formula  case  theory  remark  Eb for Sr(Hf)[2−] + Ta(Hf)[3−] → (Sr(Hf)-Ta(Hf))[5−] (isolated defects minus complex) [eV]
ferroelectric orthorhombic hafnium(IV) oxide  pair made of strontium on the hafnium site and tantalum on the hafnium site (Sr(Hf)–Ta(Hf))  r2SCAN  some electrons of Sr_Hf–Ta_Hf(-5) may be the host's own; Sr_Hf–Ta_Hf(-5) may not be converged; some electrons of Ta_Hf(-3) may be the host's own  -0.51